Calculated properties

MgSe [R3m] was studied in r2SCAN, where its mean linear thermal expansion coefficient at 300 K equals 6.062 10⁻⁶/K, its mean Grüneisen parameter at 300 K equals 0.630, its heat capacity at constant pressure at 300 K equals 46.00 J/(mol K) and its entropy at 298.15 K equals 63.46 J/(mol K). In experiments on MgSe (phase not stated), the standard entropy is 62.8 J/(mol K) (298 K). In experiments on MgSe (rock salt, Fm-3m), the heat capacity is 47.98 J/(mol K) (298 K).